Computed values

| crystal | symmetry | functional | remark | result |
|---|---|---|---|---|
| SiS2 | Pnnm, orthorhombic | SCAN | - | unit cell volume 103.0 Å³; number of atoms in the cell 6; volume per atom 17.17 Å³ |
| VO2(B) | C2/m | PET-OMat-S (machine-learned potential) | - | unit cell volume 288.4 Å³; number of atoms in the cell 24 |
| Hg3Mg6Se4S2Te3 | Cm, monoclinic | r2SCAN | - | unit cell volume 1024 Å³; number of formula units Z 2 |
| LaGa2 | P6/mmm, hexagonal | r2SCAN | - | unit cell volume (3 atoms) 72.03 Å³ |
| SrPtIn4 | Cmcm, orthorhombic | r2SCAN | - | unit cell volume 590.6 Å³; number of formula units Z 4 |
| Sr3BiN | Pm-3m | r2SCAN+rVV10 | - | unit cell volume 140.7 Å³; number of atoms in the cell 5 |
| L21 FeCo2Si | - | MACE-MPA-0 (machine-learned potential) | - | unit cell volume 177.0 Å³; number of formula units Z 4 |
| Mn4Fe3Ni | P-4m2 | HSE06 | doubtful | unit cell volume 113.9 Å³; number of formula units Z 1; volume per atom 14.23 Å³ |
| CaLiBi | P63/mmc, hexagonal | AM05 | - | unit cell volume 152.9 Å³; number of atoms in the cell 6 |
| Cs6ZnTl6Ge6 | Pa-3 | r2SCAN | - | unit cell volume (Z = 4) 3272 Å³ |
| IrPtCo6Ni2 | Pm, monoclinic | r2SCAN+rVV10 | - | unit cell volume (Z = 1) 117.2 Å³ |
| Cs2ZnGe3Te8 | P212121 | PBE | - | unit cell volume 2232 Å³; number of atoms in the cell 56 |
| Mg4PtRh | Cmmm, orthorhombic | r2SCAN | - | unit cell volume (Z = 2) 206.3 Å³ |
| Mn2O3 | Im-3, cubic | r2SCAN | - | unit cell volume (Z = 8) 394.8 Å³ |
| Mg2Cd2HgTe5 | P3m1, trigonal | PET-OMat-S (machine-learned potential) | - | unit cell volume 714.8 Å³; number of atoms in the cell 20 |
| Na2La2Sb2O | Imm2, orthorhombic | MACE-MPA-0 (machine-learned potential) | - | unit cell volume (Z = 2) 384.9 Å³ |
| HfTiV2Ge2 | Cmmm, orthorhombic | PBEsol | - | unit cell volume (24 atoms) 369.8 Å³ |
| Mn2OCl2 | P-3m1, trigonal | r2SCAN | - | unit cell volume (5 atoms) 87.80 Å³ |
| BiHf3N2 | P63/mmc, hexagonal | r2SCAN | - | unit cell volume 186.4 Å³; number of formula units Z 2 |
| Na2PbO2 | I4/mmm, tetragonal | SevenNet-l3i5 (machine-learned potential) | - | unit cell volume (10 atoms) 163.2 Å³ |
| RbBF4 | P4/nbm, tetragonal | r2SCAN | - | unit cell volume (Z = 2) 185.3 Å³ |
| Pb2CdSnSe4 | R-3m | PBEsol | - | unit cell volume (hexagonal axes, Z = 3) 630.1 Å³; volume per atom 26.25 Å³ |
| LaCoO3 | P-1, triclinic | r2SCAN+U | - | unit cell volume (Z = 8) 459.2 Å³ |
| MgZnO2 | I41/amd, tetragonal | PET-MAD-S 1.6 (machine-learned potential) | - | unit cell volume 152.7 Å³; number of formula units Z 4 |
| MgAl2Te4 | C2, monoclinic | MACE-MPA-0+D3(BJ) (machine-learned potential) | - | unit cell volume (14 atoms) 449.3 Å³; volume per atom 32.09 Å³ |
| Ba2HfSnO6 | I4/mmm, tetragonal | r2SCAN | - | unit cell volume 572.8 Å³; number of formula units Z 4 |
| CaCdVO3Te | P21/m, monoclinic | r2SCAN | - | unit cell volume 1392 Å³; number of formula units Z 10; volume per atom 19.89 Å³ |
| Ta7Ru6B8 | P6/m, hexagonal | r2SCAN | - | unit cell volume (21 atoms) 243.8 Å³ |
| In2GeSTe2 | P3m1 | PBEsol | - | unit cell volume 153.6 Å³; number of atoms in the cell 6 |
| SrZn3(CO3)4 | R32, rhombohedral | r2SCAN | - | unit cell volume (hexagonal axes, 60 atoms) 633.0 Å³; volume per atom 10.55 Å³ |
| double perovskite Sr2CaReO6 | - | r2SCAN | - | unit cell volume (20 atoms) 275.2 Å³ |
| LuSc5Se4P4 | P-1, triclinic | r2SCAN | - | unit cell volume 317.4 Å³; number of formula units Z 1 |